Simulation summary

When orthorhombic LaTe3 (#63) is calculated with r²SCAN, the middle principal plasma frequency normalised by the highest is 0.98, the total solar absorptance of a smooth, flat surface is 43 %, the visible light transmittance of a film 10 nm thick is 73 %, the −Re(ε)/Im(ε) at a wavelength of 633 nm is 0.82, the reflectivity at 633 nm is 63 % and the ΔR between polarizations at 633 nm is 55 points.

When hexagonal HoInMg (#189) is calculated with r²SCAN+rVV10, the middle principal plasma frequency normalised by the highest is 0.63, the total solar absorptance of a smooth, flat surface is 40 %, the visible light transmittance of a film 200 nm thick is 0.00 %, the −Re(ε)/Im(ε) at a wavelength of 555 nm is 0.19, the reflectivity at 555 nm is 59 % and the ΔR between polarizations at 555 nm is 8 points.